formula	space group	functional	remark	result
YSi3	#139	DFT-r2SCAN	-	total spin moment 0.00 μB per formula unit
RbFeTcO5	#12	r2SCAN+U	-	total spin moment 4.0 μB per formula unit
RbCr5Te6Se2	#12	DFT-r2SCAN	-	magnetic moment per formula unit 15.00 μB
SbAs7	Pm	r2SCAN+rVV10	-	total magnetic moment per formula unit 0.00 μB
Li2SiAs2	P-4m2	DFT-r2SCAN	-	magnetic moment 0.00 μB/formula unit
ReNi2Ir	#119	DFT-PBE	-	total magnetic moment per formula unit 0.00 μB
Sm6O6TeS2	#162	rMS-RPBEl	another spin order may be lower	total spin moment 30.0 μB per formula unit
ZrNi4Ag	F-43m	DFT-r2SCAN	the magnetic order is undecided	net magnetic moment per f.u. 0.00 Bohr magnetons
LuWO4	#13	r2SCANh	-	magnetic moment 0.00 μB per formula unit
Th5Bi3	#193	r2SCAN+rVV10	-	magnetic moment per formula unit 1.25 μB
PtXeF8	#2	r2SCAN+D4	-	net magnetic moment 0.00 μB/formula unit
Fe2Rh8Zn2Sn3Pb	#139	DFT-PBEsol	another spin order may be lower	total magnetic moment 7.92 μB per formula unit
Na6MgAl4CrO12	#7	r2SCAN+U	the magnetic order is undecided	net magnetic moment 2.00 μB/formula unit
TaMoO	#31	DFT-r2SCAN	the magnetic order is undecided	net magnetic moment 0.00 μB/formula unit
KFe2PdCl8	#12	r2SCAN+U+rVV10	-	magnetic moment per formula unit 0.00 μB
Mg9V7O16	#12	r2SCAN+U	-	net moment 0.00 μB/formula unit